Na2Mg3H8 in C2/m was studied in DFT (r2SCAN), where its mean electron effective mass equals 0.56 m_e.
Within DFT (r2SCAN), Mg2RhIrSn4 in Amm2 is found to have a plasma frequency of 4.13 eV, a rms Fermi velocity of 6.62 ×10⁵ m/s, a resistivity times mean free path of 20.6 ×10⁻¹⁶ Ω m², a lowest plasma frequency of 3.52 eV, a highest plasma frequency of 4.50 eV and a resistivity times mean free path along best axis of 16.6 ×10⁻¹⁶ Ω m².